{"compound": "Rb2CaBr2I2", "space_group": "I4/mmm", "method": "PBEsol", "conventional cell volume [Å³]": 570.3, "number of atoms in the cell": 14}
{"compound": "rhombohedral In₅PSb₄", "space_group": "R3m", "method": "r2SCAN", "unit cell volume (hexagonal axes) [Å³]": 997.7, "number of formula units Z": 3}
{"compound": "M'-LuTaO₄", "method": "PET-OMat-S (machine-learned potential)", "remark": "doubtful: this method may have relaxed the cell to another structure than the given one", "cell volume [Å³]": 150.8, "number of formula units Z": 2}
{"compound": "GaInNSb", "space_group": "P4/mmm", "method": "PBEsol", "volume of the unit cell [Å³]": 72.87, "number of formula units Z": 1, "volume per atom [Å³]": 18.22}
{"compound": "cubic Cs₄Ag₃SrF₁₂ (cesium silver strontium fluoride)", "space_group": "Im-3", "method": "PBE", "cell volume (40 atoms) [Å³]": 796.0}
{"compound": "tetragonal Cs₂AgNiCl₆ (cesium silver nickel chloride)", "space_group": "I4/mmm", "method": "r²SCAN+U+rVV10", "conventional cell volume [Å³]": 511.2, "number of atoms in the cell": 20, "volume per atom [Å³]": 25.56}
{"compound": "monoclinic Sr₂CeZrO₆ (strontium cerium zirconium oxide)", "space_group": "P2₁/c", "method": "r²SCAN+U", "unit cell volume (Z = 2) [Å³]": 298.2, "volume per atom [Å³]": 14.91}
{"compound": "rhombohedral Cu₅Zn₂ intermetallic", "space_group": "R-3m", "method": "PET-OMat-S (machine-learned potential)", "unit-cell volume (hexagonal axes) [Å³]": 262.0, "number of formula units Z": 3}
{"compound": "monoclinic K₂Co(SeO₃)₂", "space_group": "C2/m", "method": "r²SCAN+U", "unit-cell volume (22 atoms) [Å³]": 326.7, "volume per atom [Å³]": 14.85}
{"compound": "TaVN2", "space_group": "P3m1", "method": "r2SCAN", "unit cell volume [Å³]": 136.7, "number of formula units Z": 3, "volume per atom [Å³]": 11.39}
{"compound": "FeCo4Ni2Pd", "space_group": "Pm", "method": "r2SCAN", "volume of the unit cell [Å³]": 91.68, "number of formula units Z": 1, "volume per atom [Å³]": 11.46}
{"compound": "tetragonal SbGaP₂", "space_group": "P-4m2", "method": "PET-OMat-S (machine-learned potential)", "volume of the unit cell (Z = 1) [Å³]": 101.0}
{"compound": "triclinic Ba₄Ge₂Te₅Se₃", "space_group": "P1", "method": "r²SCAN+rVV10", "cell volume V (14 atoms) [Å³]": 487.5, "volume per atom [Å³]": 34.82}
{"compound": "tetragonal CeIrAsN", "space_group": "P4/nmm", "method": "r2SCAN", "unit cell volume [Å³]": 137.8, "number of atoms in the cell": 8}
{"compound": "filled skutterudite BaRu₄Sb₁₂", "method": "r2SCAN", "cell volume (Z = 2) [Å³]": 824.8}
{"compound": "tetragonal Rb₂GeF₄Br₂", "space_group": "I4/mmm", "method": "HSE06", "volume of the unit cell [Å³]": 465.9, "number of formula units Z": 2}
{"compound": "cubic Cu₂O (copper oxide)", "space_group": "Pn-3m", "method": "AM05", "conventional cell volume [Å³]": 76.05, "number of formula units Z": 2}
{"compound": "tetragonal Y₂VAsO₈", "space_group": "I-4m2", "method": "HSE06", "unit cell volume (Z = 2) [Å³]": 316.5, "volume per atom [Å³]": 13.19}
{"compound": "orthorhombic In₂GaN₃ (indium gallium nitride)", "space_group": "Immm", "method": "MACE-MPA-0 (machine-learned potential)", "volume of the unit cell [Å³]": 143.3, "number of atoms in the cell": 12}
{"compound": "ErPO4", "space_group": "I41/amd", "method": "vdW-DF3-opt2", "unit-cell volume [Å³]": 280.6, "number of atoms in the cell": 24}
{"compound": "trigonal MoZrC₂ (molybdenum zirconium carbide)", "space_group": "P3m1", "method": "PBEsol", "conventional cell volume (8 atoms) [Å³]": 103.5}
{"compound": "monoclinic CuAl₃ intermetallic", "space_group": "C2/m", "method": "EAM (force field)", "unit cell volume (Z = 2) [Å³]": 124.2}
{"compound": "tetragonal Rh₃Sn intermetallic", "space_group": "I4/mmm", "method": "r2SCAN", "unit cell volume (8 atoms) [Å³]": 121.0}
{"compound": "triclinic Na₂Mg(SO₃)₂·2H₂O", "space_group": "P-1", "method": "r²SCAN+rVV10", "volume of the conventional unit cell [Å³]": 188.4, "number of formula units Z": 1}